Simulation summary

compound & symmetry & functional & C$_V$,m at 50 K [J/(mol K)] & C$_V$,m at 100 K [J/(mol K)] & C$_V$,m at 200 K [J/(mol K)] & C$_V$,m at 298 K [J/(mol K)] & C$_V$,m at 600 K [J/(mol K)] & C$_V$,m at 1000 K [J/(mol K)] \\
\hline
ZnAl2SiO6 & C2/c & r2SCAN meta-GGA & 25 & 64 & 125 & 164 & 217 & 236 \\